Calculations on CN (Pnnm, #58) (ε_[010] = +0.5%, uniaxial) with PBEsol yield a lowest zone-center optical phonon frequency (negative if imaginary) of 292.1 cm^-1.
Calculations on electrons in Bi2MgO6 (P42/mnm) with HSE06 + spin-orbit coupling yield a peak relaxation-time-normalized power factor at room temperature of 1.9 ×10¹⁰ W/(m K² s), a peak relaxation-time-normalized power factor at 600 K of 5.2 ×10¹⁰ W/(m K² s) and a peak relaxation-time-normalized power factor at 900 K of 9.3 ×10¹⁰ W/(m K² s).
Calculations on GaVO4 (Pnc2) with r2SCAN yield a modulus of rigidity of 70.9 GPa, a Young's modulus of 190 GPa, a Poisson ratio of 0.34, a calculated density of 5.24 g/cc, a bulk modulus −V(∂P/∂V) of 197 GPa and a universal anisotropy index A^U of 2.2.
Calculations on Nb2FeNiSn2 (I-42d) with r2SCAN yield a Fröhlich coupling constant α for electrons of 0.269, a stabilisation energy of the electron polaron of 10 meV and a m*_pol (electron) of 0.88 m₀.